Compound, Space group, Case, Method, Remark, Result
Ca3 In1 P3, "Pnma, No. 62", "V(P), site 4c at 0.25 0.25 0.63", DD-RSH-CAM, further charges may be stable, transition level above valence band (+3/+1) 0.28 eV; transition level below conduction band (+3/+1) 1.55 eV; transition level above valence band (+1/0) 1.74 eV; transition level below conduction band (+1/0) 0.08 eV
Pt1 S2, "R-3m, No. 166", As(S), DFT-HSE06, -, transition level above valence band (+1/0) 0.19 eV; transition level below conduction band (+1/0) 1.57 eV; transition level above valence band (0/-1) 0.72 eV; transition level below conduction band (0/-1) 1.04 eV
Bi4 O11 V2, "Cm, No. 8", "F(O), site 4b at 0.32 0.25 0.71", DFT-HSE06, "further charges may be stable; The perfect crystal gains by a distortion that a defect or a carrier set off in another calculation, so it is probably unstable at 0 K, and these numbers are for the undistorted form", transition level above valence band (+1/0) 2.48 eV; transition level below conduction band (+1/0) 1.21 eV
Zn3In2Se6, R3, "In vacancy, site 3a at 0 0 0.5", r2SCAN+rVV10 with HSE06 band edges, further charges may be stable, transition level above valence band (+2/+1) 0.35 eV; transition level below conduction band (+2/+1) 1.53 eV; transition level above valence band (+1/0) 0.51 eV; transition level below conduction band (+1/0) 1.38 eV; transition level above valence band (0/-1) 0.52 eV; transition level below conduction band (0/-1) 1.37 eV
C2 Ca1 O6 Sr1, "Pmc2₁, No. 26", "N(O), site 4c at 0.21 0.49 0.04", r2SCAN with HSE06 band edges, further charges may be stable, transition level above valence band (0/-1) 2.89 eV; transition level below conduction band (0/-1) 3.90 eV
F2 Na1 O2 V1, "P2₁, No. 4", Vac(Na), r2SCAN with HSE06 band edges, -, transition level above valence band (0/-1) 1.17 eV; transition level below conduction band (0/-1) 2.69 eV
B1 H4 Na1, "P4₂/nmc, No. 137", V(Na), r2SCAN with HSE06 band edges, further charges may be stable, transition level above valence band (+1/-1) 2.70 eV; transition level below conduction band (+1/-1) 4.91 eV
high-pressure clinoenstatite (MgSiO3), C2/c, "Ce on Mg's site, site 4e at 0 0.73 0.25", r2SCAN with HSE06 band edges, -, transition level above valence band (+2/+1) 2.08 eV; transition level below conduction band (+2/+1) 4.56 eV; transition level above valence band (+1/-1) 5.99 eV; transition level above valence band (-1/-3) 6.33 eV